Hf$_{8}$C$_{3}$N$_{2}$ [C2/m, monoclinic]
functional: DFT (r2SCAN)
density: 12.88 g cm⁻³
signed distance to the hull of all other phases (positive above): 18 meV/atom
E$_{coh}$ per atom: 7.61 eV atom⁻¹
density of states at the Fermi level: 0.37 per eV per atom

Tl3Pb2NpSe6 [C2/m]
functional: r2SCAN+rVV10
volume per atom: 29.8 Å^3/atom

film of In(101) on zircon-structured ZrSiO$_{4}$(101)
functional: r2SCAN+rVV10
remark: this method failed a lab check: a work of adhesion's change between two substrates
work of separation (WoS): 0.89 J/m²
metal–substrate work of adhesion W$_{a}$ (not exceeding 2σ_metal): 0.89 J/m²

Pd$_{2}$AgSb [Fm$\bar{3}$m, cubic]
functional: DFT (r2SCAN)
plasma frequency ω$_{p}$: 6.31 eV
r.m.s. Fermi speed: 7.19 ×10⁵ m/s
resistivity–mean free path product (ρλ): 10.3 ×10⁻¹⁶ Ω m²

YBO$_{3}$ (yttrium borate) [R$\bar{3}$c, rhombohedral], temperature: 600 K
functional: DFT (r2SCAN)
a-axis phonon thermal conductivity κ$_{ph}$: 3.4 W m⁻¹ K⁻¹
κ$_{L}$ along b: 3.4 W m⁻¹ K⁻¹
κ$_{L}$,c: 3.2 W m⁻¹ K⁻¹

SrCdOS [P6$_{3}$mc, hexagonal]
functional: r2SCAN + SOC
SOC-induced valence-band spin splitting: 0.00 meV
spin splitting Δ$_{CB}$: 0.00 meV

Ga$_{2}$TeS$_{4}$ [I4/m, tetragonal], point defect V$_{\mathrm{S}}$
functional: hybrid DFT (HSE06)
(+2/0) thermodynamic transition level above the valence band edge: 0.53 eV
(+2/0) thermodynamic transition level below the conduction band edge: 2.06 eV
(0/−1) thermodynamic transition level above the valence band edge: 1.04 eV
(0/−1) thermodynamic transition level below the conduction band edge: 1.55 eV

Ga2TiO4Se [C2/m]
functional: r2SCAN+U+rVV10
net spin moment: 0.00 μ_B/atom

SrZnGa$_{2}$Al [I$\bar{4}$m2, tetragonal]
functional: DFT (r2SCAN)
average QTAIM atomic volume of Sr: 18.9 Å³
average QTAIM atomic volume of Zn: 18.6 Å³
average QTAIM atomic volume of Ga: 25.6 Å³
average QTAIM atomic volume of Al: 13.4 Å³

Cd2Ge2As3P [C2], at 600 K
functional: r2SCAN+rVV10
median mean free path of heat-carrying phonons: 93 nm
thermal-conductivity-weighted median phonon group velocity: 2.3 km s⁻¹
median phonon scattering time for heat-carrying modes: 36 ps

Al$_{3}$P$_{2}$Sb [I$\bar{4}$m2, tetragonal], +1% (001) biaxial strain
functional: DFT-LDA
energy difference ΔE with respect to the unstrained lattice: 1.481 meV/atom
average in-plane stress (tensile positive): 1.079 GPa

CuNi2SeS2 [Cmc21]
functional: DFT (r2SCAN)
magnitude of the Ni quadrupole coupling constant: 15.8 MHz
position of the highest-frequency peak in the nickel NQR spectrum: 8.91 MHz
V$_{zz}$(Se): -8.10 ×10²¹ V/m²
selenium electric field gradient (EFG) asymmetry parameter: 0.60
V$_{zz}$(S): 2.55 ×10²¹ V/m²
sulfur electric field gradient (EFG) asymmetry parameter: 0.37

Ca$_{2}$Pt$_{3}$InGe$_{4}$ [P$\bar{4}$m2, tetragonal]
functional: DFT (r2SCAN)
DOS(E$_{F}$) (with SOC): 0.37 per eV per atom

In4AsSb3 [I-42m]
functional: LAK
volume per atom: 35.5 Å^3/atom

KCuZrS3 [Cmcm]
functional: r2SCAN + SOC
remark: The undoped crystal's own electrons and holes change the coefficient by 10 μV/K or more up to 10¹⁹ per cm³ at 900 K, and the second set's often at heavier doping and lower temperature too. Those values hang on the gap, and on giving electrons and holes the same relaxation time. r2SCAN usually makes a gap too narrow. HSE06 gives these bands a gap of 1.49 eV
undoped a-axis Seebeck coefficient at 600 K: -88 μV K⁻¹
undoped a-axis Seebeck coefficient at 900 K: -99 μV K⁻¹
Seebeck tensor component S$_{bb}$ at 600 K without doping: -153 μV K⁻¹
intrinsic Seebeck coefficient along the c axis at 600 K: 718 μV K⁻¹
intrinsic Seebeck coefficient along the c axis at 900 K: 523 μV K⁻¹

NiMn$_{2}$SnO$_{6}$ [P1, triclinic]
functional: r2SCAN+U and HSE06
remark: signs depend on the cell's orientation
piezo coefficient d21: 0.9 pC/N
piezo coefficient d22: -1.1 pC/N
piezo coefficient d23: 1.0 pC/N
piezo coefficient d24: -3.3 pC/N
piezo coefficient d25: -0.7 pC/N
piezo coefficient d26: -4.4 pC/N

ScHO [F$\bar{4}$3m, cubic]
functional: hybrid DFT (HSE06)
calculated E$_{g}$^dir: 4.99 eV
calculated band gap with SOC: 4.32 eV

hcp hafnium
functional: optB88-vdW
sound velocity, longitudinal: 3.70 km s⁻¹
transverse acoustic velocity: 2.00 km s⁻¹
Debye temperature T$_{D}$: 236 K
expt.: longitudinal speed of sound = 3840 m/s, or 3.84 km/s (polycrystal), transverse speed of sound = 2000 m/s (hcp), Debye temperature = 252 K (hex)

AgZn$_{3}$GaS$_{5}$ [P1, triclinic]
functional: DFT (r2SCAN)
density: 4.36 g cm⁻³
signed distance to the hull of all other phases (positive above): 13 meV/atom
E$_{coh}$ per atom: 3.30 eV atom⁻¹

BaIrGa3 [Imma]
functional: DFT (r2SCAN)
density of states at the Fermi level: 0.27 per eV per atom

SrAgGaAl$_{2}$ [Imm2, orthorhombic]
functional: DFT (r2SCAN)
density of states at the Fermi level: 0.34 per eV per atom

Mn$_{2}$GeBr$_{6}$ [C2/m, monoclinic], point defect S$_{\mathrm{Br}}$ (next to 2 Ge and 1 Mn), substitution level 1/24
functional: DFT-LDA
net spin magnetization integrated over the cell: 39 μ_B
largest local magnetic moment (spin contribution): 4.572 μ_B

pyrite-type magnesium ditelluride
functional: r2SCAN+rVV10
remark: without LO-TO splitting
highest Γ-point phonon frequency: 223 cm^-1

Mg2InPN4 [Pmn21], Ge substituting for In, 1 in 8
functional: TM
remark: doubtful: it includes the strain energy of another functional's geometry
substitutional energy: 1.03 eV